First-principles data

ScNiRh2B [P4/mmm], (100) surface, no spin by DFT-r2SCAN -> γ_surf 2.22 J/m^2
ErMoO₄F [P2₁/c, monoclinic], point defect Zr_{Er}, in the growth that favours it most by r²SCAN with HSE06 band edges (remark: further charges may be stable) -> defect formation energy with EF halfway between the VBM and CBM -0.39 eV
K3Na2LiTeO6 [Cc] by DFT-r2SCAN (remark: signs depend on the cell's orientation) -> bare electronic contribution to r53 -0.10 pm/V, bare electronic contribution to r11 -0.33 pm/V, bare electronic contribution to r31 -0.10 pm/V, bare electronic contribution to r51 0.03 pm/V, bare electronic contribution to r42 -0.01 pm/V, bare electronic contribution to r21 0.01 pm/V
δ-NbN(100) on a bismuth silicon oxide (100) substrate by r²SCAN+rVV10 with HSE06 band edges (remark: this method failed a lab check: a barrier's change between two metals on one substrate) -> Schottky barrier height for electrons 0.443 eV, Schottky barrier height for holes 2.93 eV
AlSiS [R3̄m, rhombohedral] by r²SCAN+rVV10 -> average Bader volume of Al 6.7 Å^3, average Bader volume of Si 23.6 Å^3, average Bader volume of S 33.9 Å^3
La₃CuIn₃Ge₂ [P6̄2m, hexagonal] by DFT-r2SCAN -> modulus of elasticity in shear 33.5 GPa, Young modulus 86.2 GPa, transverse contraction ratio 0.29, crystallographic density Dx 7.21 g cm⁻³, modulus of hydrostatic compression 66.7 GPa, universal anisotropy index (5G_V/GR + KV/KR − 6) 0.83
HfTi₃N₄ [Pm3̄m, cubic] by PBEsol with spin–orbit coupling -> temperature coefficient of resistance (TCR) at 300 K 0.42 % per K, 77 K resistivity 1.6 μΩ cm, 8 nm wire resistivity at 300 K along the best of three axes 22 μΩ cm, current-weighted electron mean free path at 300 K 3.7 nm, Drude relaxation time at 300 K 4.7 fs, electronic thermal conductivity LσT at 300 K (Wiedemann–Franz) 42 W/mK
Cs3Sr(AsO4)2 [C2/m] by DFT-r2SCAN -> mh* at 19° from [101] 3.6 m_0, mh* at 2° from [101̄] 12 m_0, hole effective mass along the b axis 15 m_0
V2Ir3Si [P4/mmm] by DFT-PBEsol -> minimum optical phonon frequency ω_min at the Γ point (imaginary modes negative) 68.38 1/cm
SrHfSb₂ [R3̄m, rhombohedral] by r²SCAN+rVV10 -> total magnetic moment per atom 0.00 μB per atom
Cs2RbRuF6 [Fm-3m] by DFT-r2SCAN -> cesium electric field gradient (Vzz) 1.43 ×10²¹ V/m², asymmetry parameter of the electric field gradient at Cs 0.00, Cs quadrupolar coupling constant CQ (absolute value) 0.119 MHz, Cs NQR frequency ν_NQR (highest line) 0.025 MHz, rubidium electric field gradient (Vzz) -0.90 ×10²¹ V/m², asymmetry parameter of the electric field gradient at Rb 0.00
C17H18O5 [C2] by r²SCAN+rVV10 -> me*[010] 16 m_0
SrBi₂O₄(100)/manganese sulfide (100) junction by r²SCAN+rVV10 -> W_sep 0.390 J/m^2, shortest distance across the interface 2.06 angstrom, interfacial dipole -1.10 eV
P63/mmc Ru(10-10) on F-43m SiC(110) by r²SCAN+rVV10 -> shortest distance across the interface 1.99 angstrom, interfacial dipole -0.40 eV
Mg₃ZnCl₈ [R3̄m, rhombohedral] by r²SCAN+rVV10 -> electron effective mass for density of states calculations 0.51 m_0, 300 K effective density of conduction-band states NC 9.2e+18 cm⁻³, energy separation to the next conduction band 1.61 eV, hole effective mass mh* 3.5 m_0, hole density-of-states effective mass 11 m_0, Nv at 300 K 9e+20 cm⁻³
Ga₆P₂As₃Sb [P4̄m2, tetragonal], +1% biaxial strain in the (001) plane by GFN1-xTB (tight binding) -> minimum optical phonon frequency ω_min at the Γ point (imaginary modes negative) 32.71 1/cm
LuGaTe₃ [Cmc2₁, orthorhombic] by rVV10 -> minimum optical phonon frequency ω_min at the Γ point (imaginary modes negative) 25.67 1/cm
Zr₅GaSb₃ [P6₃/mcm, hexagonal] by DFT-r2SCAN -> ε2 at 3 eV excluding the intraband (Drude) term 14, ε2 at 5 eV excluding the intraband (Drude) term 12
La₂CoPdGe₄Si₂ [P4mm, tetragonal], 1 + 1 superlattice by HISS+SOC -> computed bandgap 0.00 eV
lead germanate [P3, trigonal] by BEEF-vdW -> E_f -1.45 eV atom⁻¹
Sr3SnN [Cmmm] by r²SCAN+rVV10 -> tin electric field gradient (Vzz) 24.5 ×10²¹ V/m², asymmetry parameter of the electric field gradient at Sn 0.44, nitrogen electric field gradient (Vzz) 1.78 ×10²¹ V/m², asymmetry parameter of the electric field gradient at N 0.27, N quadrupolar coupling constant CQ (absolute value) 0.880 MHz, N NQR frequency ν_NQR (highest line) 0.718 MHz
HfSn₂S₆ [P3̄1m, trigonal] by HSE06+D3(BJ) -> computed bandgap 1.39 eV
Sr₃ScHf₂As₆ [C2/m, monoclinic] by r²SCAN+rVV10 -> unscreened Drude plasma frequency ħω_p 2.62 eV, minimum unscreened ħω_p over polarizations 2.01 eV, lowest bulk plasmon energy 15.25 eV, total solar absorptance of an opaque surface 62 %, T_lum (film thickness 10 nm) 38 %, hyperbolic spectral bandwidth Δ(ħω) 0.00 eV
Y₆AgIn₅ [Cmmm, orthorhombic], +0.8% uniaxial strain along [001] by DFT-r2SCAN -> largest Y–ligand distance in the first coordination shell 3.800 angstrom